spinel CdFe2O4 (Fd-3m): theory against experiment

Formation energy: calculated: r2SCAN+U+rVV10 -1.581 eV/atom; r2SCANh -1.641 eV/atom; GGA-PBEsol -1.162 eV/atom; rev-vdW-DF2 -1.266 eV/atom; PBE+D3 -1.155 eV/atom; BEEF-vdW -1.203 eV/atom; HSE06 -1.553 eV/atom; vdW-DF2 -1.412 eV/atom; revPBE -1.04 eV/atom; r2SCAN+U -1.581 eV/atom; GGA-PBE -1.139 eV/atom; r²SCAN -1.518 eV/atom; revPBE+D3 -1.076 eV/atom; PBE0 -1.563 eV/atom | measured: -1069.8 kJ/mol, or -1.584 eV/atom (formation enthalpy); -1065 kJ/mol, or -1.5769 eV/atom (formation enthalpy, 298 K)
Band gap: calculated: r2SCAN+rVV10 1.46 eV; HSE06 3.39 eV; r2SCAN+D4 1.46 eV; BEEF-vdW 0.70 eV; r2SCAN0, on the r2SCAN+U structure 4.82 eV; r2SCAN+U+rVV10 2.40 eV; PBEsol with its own U and V, on the r2SCAN+U structure 2.16 eV; PBE0 4.17 eV; HISS, on the r2SCAN+U structure 4.37 eV; SCAN 0.57 eV; G₀W₀@HSE06, on the r2SCAN+U structure 4.21 eV; PBE0, on the r2SCAN+U structure 4.17 eV; r2SCANh 2.82 eV; revPBE 0.61 eV | measured: 2.3 eV (n-type)
Lattice constant a: calculated: optB86b-vdW 8.707 Å; GGA-PBEsol 8.354 Å; HSEsol 8.635 Å; GGA-PBE 8.779 Å; B3LYP 8.791 Å; optB88-vdW 8.739 Å; r²SCAN 8.71 Å; BLYP 8.875 Å; r2SCANh 8.694 Å; PBE0 8.71 Å; r2SCAN+U 8.733 Å; RPBE 8.879 Å; HSE06 8.712 Å; r2SCAN+rVV10 8.685 Å | measured: 8.69 Å (cF56); 8.657 Å (cubic spinel, ceramic, 298 K, XRD); 8.73 Å (spinel, 293 K); 8.748 Å (spinel)